Computed values

| compound | space group | method | result |
|---|---|---|---|
| wurtzite GaP | P63mc | PBE+D2 | cell volume V (Z = 2) 79.39 Å³; volume per atom 19.85 Å³ |
| monoclinic HfSnS₄ | C2/m, #12 | vdW-DF-cx | cell volume V 268.4 Å³; number of formula units Z 2 |
| LiBa2Ag3Bi4 | P-4m2 | r²SCAN | cell volume 292.9 Å³; number of atoms in the cell 10 |
| beta-Cu2HgI4 | I-42m | r²SCAN | volume of the conventional unit cell (Z = 2) 467.6 Å³ |
| tetragonal AlSiGeTaO₈ | I-4m2, #119 | PET-OMat-S (machine-learned potential) | conventional cell volume 247.8 Å³; number of formula units Z 2 |
| L21 Ni₂MnSn | - | MACE-MPA-0 (machine-learned potential) | unit cell volume (Z = 4) 223.3 Å³ |
| cubic LiCo₂Si | Fm-3m, #225 | AM05 | cell volume V 157.1 Å³; number of formula units Z 4; volume per atom 9.822 Å³ |
| 4H diamond (carbon) | - | MEAM (force field) | unit cell volume (8 atoms) 45.03 Å³ |